DFT results

According to SevenNet-0 (machine-learned potential), Be4KAs2P (#12) has a unit cell volume of 269.9 Å³, a number of formula units Z of 2 and a volume per atom of 16.87 Å³.

According to GGA-PBEsol, In3PAs2 (#156) has a unit cell volume of 163.5 Å³ and a number of formula units Z of 1.

According to r²SCAN, IrRh12Mn3 (#123) has a unit cell volume of 220.0 Å³ and a number of atoms in the cell of 16.

According to r²SCAN, PuO4C (#194) has a unit cell volume (12 atoms) of 178.7 Å³.

At the PET-MAD-S 1.6 (machine-learned potential) level, CsRbSe (F-43m) shows a unit cell volume (Z = 4) of 564.3 Å³.

At the PET-OMAD-S (machine-learned potential) level, CuLi2ClBr2 (#156) shows a unit cell volume of 109.4 Å³ and a number of atoms in the cell of 6.

At the r²SCAN+rVV10 level, Be4CsAs3 (#123) shows a unit cell volume of 148.4 Å³, a number of atoms in the cell of 8 and a volume per atom of 18.55 Å³.

At the r²SCAN level, Al3GaAs3Sb (#156) shows a unit cell volume of 195.5 Å³ and a number of atoms in the cell of 8.

According to GGA-PBEsol, NbTi3Si8 (#8) has a unit cell volume (24 atoms) of 339.5 Å³ and a volume per atom of 14.15 Å³.

At the r²SCAN level, ZnTlP3O9 (#188) shows a unit cell volume of 384.7 Å³ and a number of formula units Z of 2.

At the rev-vdW-DF2 level, Ge2O3 (#148) shows a unit cell volume (hexagonal axes) of 410.3 Å³ and a number of formula units Z of 6.

At the Stillinger-Weber (force field) level, Zn4SeTe2S (#8) shows a unit cell volume of 398.7 Å³ and a number of formula units Z of 2.

According to GGA-PBEsol, Rh5Ru5Cr2 (#115) has a unit cell volume (Z = 1) of 157.1 Å³.

At the GGA-PBE level, Ba3Mg2ZnB3O9F3 (R3) shows a unit cell volume (hexagonal axes, 63 atoms) of 882.3 Å³.

At the r²SCAN level, antiperovskite Ba3SnO (Pm-3m) shows a unit cell volume of 163.4 Å³ and a number of atoms in the cell of 5.

According to r²SCAN, TlVO3 (Pma2) has a unit cell volume of 169.0 Å³ and a number of formula units Z of 2.

According to r²SCAN, MgPtCuIn (F-43m) has a unit cell volume (16 atoms) of 259.7 Å³.

At the TPSSh level, MgGeS2 (#123) shows a unit cell volume of 73.90 Å³ and a number of formula units Z of 1.

At the GGA-PBEsol level, TiCdTeO6 (#163) shows a unit cell volume (18 atoms) of 221.9 Å³.

According to r²SCAN, SnPb3Te4 (R3m) has a unit cell volume (hexagonal axes) of 830.8 Å³ and a number of formula units Z of 3.

According to AM05, Cs4RbAuO2S (P4/mmm) has a unit cell volume (9 atoms) of 315.3 Å³.

According to HSE, VCr2 (Fd-3m) has a unit cell volume of 289.4 Å³ and a number of formula units Z of 8.

According to GGA-PBEsol, VTiO4 (#11) has a unit cell volume of 191.4 Å³ and a number of formula units Z of 2.

According to SevenNet-0 (machine-learned potential), AlGa2AsP2 (#5) has a unit cell volume of 208.3 Å³ and a number of atoms in the cell of 12.